[PBEsol] AuAg3 (space group P-6m2, no. 187): cell volume = 67.08 Å³, number of formula units Z = 1, volume per atom = 16.77 Å³
[r2SCAN+rVV10] SrPb2I6 (space group P321): volume of the conventional unit cell = 344.3 Å³, number of atoms in the cell = 9
[PET-OMat-S (machine-learned potential)] TaV5Si2 (space group P-4m2, no. 115): cell volume V = 109.5 Å³, number of atoms in the cell = 8
[PBEsol] RbNa2H3 (space group Immm, no. 71): unit-cell volume = 215.9 Å³, number of atoms in the cell = 12, volume per atom = 17.99 Å³
[r2SCAN+rVV10] Fr2LiDyI6 (space group Fm-3m): unit cell volume = 1681 Å³, number of formula units Z = 4, volume per atom = 42.03 Å³
[LDA] NaInSe2 (space group R-3m, no. 166): volume of the unit cell (hexagonal axes, Z = 3) = 277.4 Å³
[r2SCAN] Ti6PdAs2 (space group P-62m, no. 189): unit cell volume (Z = 1) = 145.9 Å³
[PBE] Mg2AsI (space group R3m, no. 160): volume of the conventional unit cell (hexagonal axes) = 397.3 Å³, number of atoms in the cell = 12
[HSE06] La3Au2Pb4 (space group C2/m): unit-cell volume = 530.5 Å³, number of formula units Z = 2
[r2SCAN+rVV10] Sr2Ta2O7 (strontium pyrotantalate) (space group Cmc2_1, no. 36): unit-cell volume (Z = 4) = 607.2 Å³
[MS1] Pd (palladium) (space group R-3m, no. 166): cell volume (hexagonal axes) = 132.1 Å³, number of atoms in the cell = 9
[revPBE] HfZrO4 (HZO) (space group P-4m2, no. 115): volume of the unit cell = 70.13 Å³, number of atoms in the cell = 6
[PET-OMat-S (machine-learned potential)] Mo2MnV2Co (space group C2/m, no. 12): cell volume V = 158.4 Å³, number of atoms in the cell = 12
[SOGGA] Ti2Mo2N3 (space group I4/mmm, no. 139): cell volume = 145.8 Å³, number of formula units Z = 2, volume per atom = 10.42 Å³
[r2SCAN+rVV10] PbCe2Br8 (space group C2/m, no. 12): unit cell volume = 711.3 Å³, number of atoms in the cell = 22
[r2SCAN] K3ClBr2 (space group P-3m1, no. 164): unit-cell volume (6 atoms) = 206.1 Å³, volume per atom = 34.35 Å³